Computed values

[r2SCAN+rVV10] C6H24F6N2O2Sn (C2/m): electric field gradient V_zz at N = -3.23 ×10²¹ V/m², η_Q(N) = 0.07, magnitude of the N quadrupole coupling constant = 1.60 MHz, highest N NQR frequency = 1.22 MHz, electric field gradient V_zz at Sn = -3.12 ×10²¹ V/m², η_Q(Sn) = 0.05
[DFT (r2SCAN)] Sc11Al2Ge8 (I4/mmm): electric field gradient V_zz at Al = -1.50 ×10²¹ V/m², η_Q(Al) = 0.82, magnitude of the Al quadrupole coupling constant = 5.32 MHz, highest Al NQR frequency = 1.45 MHz
[DFT (r2SCAN)] Al4CO4 (Cmc21): electric field gradient V_zz at C = 0.46 ×10²¹ V/m², η_Q(C) = 0.15
[DFT (r2SCAN)] Pd7Bi2 (P42/mnm): electric field gradient V_zz at Bi = 4.62 ×10²¹ V/m², η_Q(Bi) = 0.29, magnitude of the Bi quadrupole coupling constant = 47.1 MHz, highest Bi NQR frequency = 7.80 MHz
[DFT (r2SCAN)] Nb3VRu2 (Cmmm): electric field gradient V_zz at V = -3.67 ×10²¹ V/m², η_Q(V) = 0.08, magnitude of the V quadrupole coupling constant = 4.62 MHz, highest V NQR frequency = 0.989 MHz, electric field gradient V_zz at Ru = 3.42 ×10²¹ V/m², η_Q(Ru) = 0.01
[DFT (r2SCAN)] BiGaCr2S6 (P21/m): electric field gradient V_zz at Bi = -28.6 ×10²¹ V/m², η_Q(Bi) = 0.92, magnitude of the Bi quadrupole coupling constant = 292 MHz, highest Bi NQR frequency = 45.2 MHz, electric field gradient V_zz at Ga = -4.40 ×10²¹ V/m², η_Q(Ga) = 0.85
[DFT (r2SCAN)] TaRh3Zn2 (P4/mmm): electric field gradient V_zz at Ta = 11.1 ×10²¹ V/m², η_Q(Ta) = 0.00, magnitude of the Ta quadrupole coupling constant = 847 MHz, highest Ta NQR frequency = 182 MHz, electric field gradient V_zz at Zn = -0.34 ×10²¹ V/m², η_Q(Zn) = 0.00
[DFT (r2SCAN)] Hf2AgIn3 (P4/mmm): electric field gradient V_zz at Hf = 18.3 ×10²¹ V/m², η_Q(Hf) = 0.00, magnitude of the Hf quadrupole coupling constant = 1495 MHz, highest Hf NQR frequency = 320 MHz, electric field gradient V_zz at Ag = 0.79 ×10²¹ V/m², η_Q(Ag) = 0.00
[DFT (r2SCAN)] NaNd2RuO6 (P21/c): electric field gradient V_zz at Na = 0.57 ×10²¹ V/m², η_Q(Na) = 0.77, magnitude of the Na quadrupole coupling constant = 1.44 MHz, highest Na NQR frequency = 0.787 MHz, electric field gradient V_zz at Ru = 2.03 ×10²¹ V/m², η_Q(Ru) = 0.23
[DFT (r2SCAN)] Pd6Ge2S (P-62m): electric field gradient V_zz at Ge = 10.9 ×10²¹ V/m², η_Q(Ge) = 0.00, magnitude of the Ge quadrupole coupling constant = 51.6 MHz, highest Ge NQR frequency = 8.60 MHz, electric field gradient V_zz at S = -5.87 ×10²¹ V/m², η_Q(S) = 0.00
[r2SCAN+U] TlCuFeF6 (C2): electric field gradient V_zz at Fe = 2.63 ×10²¹ V/m², η_Q(Fe) = 0.78
[DFT (r2SCAN)] Na2Cd3O4 (C2/m): electric field gradient V_zz at Na = -1.80 ×10²¹ V/m², η_Q(Na) = 0.03, magnitude of the Na quadrupole coupling constant = 4.54 MHz, highest Na NQR frequency = 2.27 MHz
[DFT (r2SCAN)] Pt2AgB (Cmcm): electric field gradient V_zz at Ag = -2.20 ×10²¹ V/m², η_Q(Ag) = 0.55, η_Q(B) = 0.23
[DFT (r2SCAN)] Sr2Ni2Zn3 (C2/m): electric field gradient V_zz at Sr = -8.50 ×10²¹ V/m², η_Q(Sr) = 0.58, magnitude of the Sr quadrupole coupling constant = 62.7 MHz, highest Sr NQR frequency = 10.2 MHz, electric field gradient V_zz at Ni = 4.29 ×10²¹ V/m², η_Q(Ni) = 0.68
[r2SCAN+rVV10] BiIn2GaSe6 (C2/c): electric field gradient V_zz at Bi = -10.1 ×10²¹ V/m², η_Q(Bi) = 0.85, magnitude of the Bi quadrupole coupling constant = 103 MHz, highest Bi NQR frequency = 16.1 MHz, electric field gradient V_zz at In = -12.8 ×10²¹ V/m², η_Q(In) = 0.54
[DFT (r2SCAN)] Cs3PbF6 (P21/c): electric field gradient V_zz at Pb = 2.40 ×10²¹ V/m², η_Q(Pb) = 0.32